## cubic MoNi7 (Fm-3m)
GGA-PBE results
magnetic moment: 1.69 μB/formula unit